formula & symmetry & theory & remark & result \\
\hline
Cr7 O24 P6 & P$\bar{1}$ & r²SCAN+U & - & magnetic moment 0.00 μB per formula unit \\
Au1 Cl3 Cs1 & P4$_2$/n & r²SCAN+rVV10 & - & total magnetization 0.00 μB per formula unit \\
Fe1 Sc2 & I4/mmm & r2SCAN & the magnetic order is undecided & total magnetic moment 0.00 μB/formula unit \\
Co1 Fe1 Mn2 O4 & I$\bar{4}$ & HSE06 & not the ground state & net moment per formula unit 17.00 μB \\